Simulation summary

Q: What does LDA give for Pt$_2$NiSn (P4/mmm, no. 123)?
A: The unit cell volume (4 atoms) is 58.77 Å³.

Task: estimate the HSE06 result for MgRuPd2 (P4/mmm).
Answer: unit-cell volume (Z = 1) 58.96 Å³

Q: What does SevenNet-0 (machine-learned potential) give for Na3TiCo2O6 (C2/m)?
A: The unit cell volume (24 atoms) is 259.2 Å³.

Task: estimate the r2SCAN result for Nb$_2$W$_3$Mo$_4$ (P$\bar{3}$m1, no. 164).
Answer: unit cell volume 145.5 Å³ and number of formula units Z 1

Q: What does LDA give for Zr$_2$PtSi$_2$ (Immm, no. 71)?
A: The unit cell volume (10 atoms) is 162.8 Å³ and the volume per atom is 16.28 Å³.

Task: estimate the HSE06 result for manganese bismuth telluride (R$\bar{3}$m, no. 166).
Answer: unit cell volume (hexagonal axes) 697.0 Å³, number of formula units Z 3 and volume per atom 33.19 Å³

Q: What does r²SCAN+D3(BJ) give for Rb$_2$Na$_2$SeTe (P4mm, no. 99)?
A: The unit cell volume is 199.6 Å³ and the number of formula units Z is 1.

Task: estimate the PET-OMat-S (machine-learned potential) result for LaAuCuSn$_2$ (P4/nmm, no. 129).
Answer: volume of the unit cell 232.1 Å³ and number of atoms in the cell 10

Task: estimate the LDA result for rock-salt ZnO (Fm-3m).
Answer: cell volume V (8 atoms) 74.54 Å³

Q: What does LDA give for Sr$_2$YScNi$_4$Zn$_2$ (C222, no. 21)?
A: The volume of the conventional unit cell is 359.4 Å³ and the number of atoms in the cell is 20.

Q: What does PW91 give for niobium metal?
A: The cell volume (2 atoms) is 36.08 Å³.

Task: estimate the r2SCAN result for Cs₂NaAlCl₆ (Fm3̄m).
Answer: unit-cell volume (Z = 4) 1083 Å³